Computed values

DFT (r2SCAN) gives interstitial Mg in HgCdTe2 (R3m) a voltage for one added Mg atom of -0.29 V, a volume that one added Mg atom takes up of 40.4 Å³ and a change of the cell's net moment with one Mg atom added of 0.00 μB.